With r2SCAN+U, we obtain for Mo8O23 (P2/c) a shear modulus of elasticity of 47.8 GPa, a Young's modulus E of 123 GPa, a transverse contraction ratio of 0.29, a ρ_calc of 4.24 g/cc, a bulk modulus −V(∂P/∂V) of 85.0 GPa and an A_U of 0.65.